MgCu2SiSeTe3 (Cm, no. 8), under biaxial strain of +1.5% in the (001) plane by GGA-PBEsol → lowest optical-branch frequency at the BZ center (negative for an imaginary mode) 44.89 cm⁻¹
TiIrCo4 (F-43m, no. 216) by r²SCAN (remark: doubtful) → lowest optical-branch frequency at the BZ center (negative for an imaginary mode) 115.3 cm⁻¹
TiMoC2 (R3m, no. 160) by HSE06 → lowest optical-branch frequency at the BZ center (negative for an imaginary mode) 229.2 cm⁻¹
D022 WNi3 by MACE-MPA-0 (machine-learned potential) → lowest optical-branch frequency at the BZ center (negative for an imaginary mode) 143.3 cm⁻¹
HfPt2Au (I4/mmm, no. 139), under biaxial strain of +0.5% in the (001) plane by PET-MAD-S 1.6 (machine-learned potential) → lowest optical-branch frequency at the BZ center (negative for an imaginary mode) 109.2 cm⁻¹
PdPt2As2 (R-3m, no. 166) by GGA-PBEsol → lowest optical-branch frequency at the BZ center (negative for an imaginary mode) 50.11 cm⁻¹
B6As5Sb (Cm, no. 8) by PET-OMAD-S (machine-learned potential) → lowest optical-branch frequency at the BZ center (negative for an imaginary mode) 92.30 cm⁻¹
Ta3Ga (Pm-3n) by SevenNet-0 (machine-learned potential) → lowest optical-branch frequency at the BZ center (negative for an imaginary mode) 87.61 cm⁻¹
InAl5P6 (R3) by r²SCAN → lowest optical-branch frequency at the BZ center (negative for an imaginary mode) 89.50 cm⁻¹
Fe2Si (P-3m1, no. 164) by CHGNet 0.3.0 (machine-learned potential) → lowest optical-branch frequency at the BZ center (negative for an imaginary mode) 60.37 cm⁻¹
HfSn4Se10 (P-3m1, no. 164) by SevenNet-l3i5+D3(BJ) (machine-learned potential) → lowest optical-branch frequency at the BZ center (negative for an imaginary mode) 12.96 cm⁻¹
BiCuSeO (P4/nmm, no. 129), under biaxial strain of -1.5% in the (001) plane by GGA-PBEsol → lowest optical-branch frequency at the BZ center (negative for an imaginary mode) 57.34 cm⁻¹, mean κ_lat (T = 300 K) 2.243 W m-1 K-1, lattice thermal conductivity perpendicular to the c axis at 300 K 2.815 W m-1 K-1, κL along the c axis at 300 K 1.098 W m-1 K-1, mean phonon thermal conductivity κph at 300 K, excluding phonon-isotope scattering 2.246 W m-1 K-1; vs experimental value: BiCuSeO (P4/nmm): thermal conductivity 0.52 W/(m K) (298 K, lattice part, undoped), thermal conductivity 0.9 W/(m K) (298 K, total, undoped), thermal conductivity 0.52 W/(m K) (298 K, lattice part, undoped, electronic part subtracted via Wiedemann-Franz)
ordered AlP0.625Sb0.375 (Pm, no. 6), under biaxial strain of +1.5% in the (010) plane by r²SCAN → lowest optical-branch frequency at the BZ center (negative for an imaginary mode) 51.86 cm⁻¹
ordered In0.5Ga0.5Te (P3m1, no. 156), under biaxial strain of +1.2% in the (0001) plane by rVV10 → lowest optical-branch frequency at the BZ center (negative for an imaginary mode) 18.52 cm⁻¹
Ti2Ru3AgAl2 (P4/mmm) by PET-OMAD-S (machine-learned potential) → lowest optical-branch frequency at the BZ center (negative for an imaginary mode) 81.90 cm⁻¹
MnAu5 (P-62m, no. 189) by HSE06 → lowest optical-branch frequency at the BZ center (negative for an imaginary mode) 54.13 cm⁻¹
chalcopyrite MgSiAs2, +5.4% [001]/[100] shear strain by GGA-PBEsol → lowest optical-branch frequency at the BZ center (negative for an imaginary mode) 71.21 cm⁻¹
1T-HfSe2, uniaxially strained by +1.6% along [1-100], zero transverse strain by vdW-DF3-opt1 → lowest optical-branch frequency at the BZ center (negative for an imaginary mode) 92.42 cm⁻¹
ScPd5S (P4/mmm) by SevenNet-l3i5 (machine-learned potential) → lowest optical-branch frequency at the BZ center (negative for an imaginary mode) 80.20 cm⁻¹
CoNi2Ag (R-3m, no. 166) by EAM (force field) → lowest optical-branch frequency at the BZ center (negative for an imaginary mode) 54.41 cm⁻¹
BaSrMgMoO6 (F-43m, no. 216), at 10 GPa by GGA-PBEsol → lowest optical-branch frequency at the BZ center (negative for an imaginary mode) -69.79 cm⁻¹, average electronic part of the relative permittivity 5.012, long-wavelength refractive index n∞ averaged over polarisation directions 2.239, extraordinary minus ordinary refractive index 0.000
AlGeSe (R-3m) by PET-OMat-S+D3(BJ) (machine-learned potential) → lowest optical-branch frequency at the BZ center (negative for an imaginary mode) 50.13 cm⁻¹
LaAlSeS (Pm), +1.6% biaxial strain in the (001) plane by HISS → lowest optical-branch frequency at the BZ center (negative for an imaginary mode) 122.9 cm⁻¹
ordered Sr0.5Ca0.5O (R-3m, no. 166) by GGA-PBEsol → lowest optical-branch frequency at the BZ center (negative for an imaginary mode) 137.5 cm⁻¹, average electronic part of the relative permittivity 3.886, long-wavelength refractive index n∞ averaged over polarisation directions 1.971, extraordinary minus ordinary refractive index 0.001